Calculated properties

r2SCAN with HSE06 band edges predicts that Mg at the Al position in titanite-type CaAlTaO5 has a zero phonon line (electron capture at charge 0) of 4.33 eV, a relaxation energy (electron capture at charge 0) of 1.61 eV, a mean phonon energy (electron capture at charge 0) of 52 meV, a lower bound on the Huang Rhys factor (electron capture at charge 0) of 30.6, a classical barrier to nonradiative capture (electron capture at charge 0) of 1.15 eV and an emission peak if radiative (electron capture at charge 0) of 2.72 eV.